DFT results

compound  symmetry  case  functional  result
Cu2CdSiSe3S  Cm  -  DFT-r2SCAN  convex hull distance ΔE_hull 7 meV/atom; energy of cohesion 3.52 eV atom⁻¹; mass per unit volume 5.18 g/cm3
Nb-Fe-Sn compound Nb2Fe3Sn  P63/mmc  -  DFT-r2SCAN  bare Drude plasma energy 1.84 eV; lowest volume plasmon energy Ep 18.72 eV; solar absorptivity of the opaque material 41 %; luminous transmittance of a 10 nm thick film 20 %; hyperbolic bandwidth 0.00 eV; average imaginary part of the interband relative permittivity (800–2500 nm) 49
ScPtGe (scandium platinum germanide)  Pnma  -  DFT-r2SCAN  E_f -1.1 eV atom⁻¹
lithium azide  C2/m  vacant nitrogen site (Va_N), Wyck. 2d, x/a = 0, y/b = 0.5, z/c = 0.5  DFT-HSE06  E(0/+) - E_VBM 3.54 eV; E_CBM - E(0/+) 1.48 eV; E(-/0) - E_VBM 4.51 eV; E_CBM - E(-/0) 0.51 eV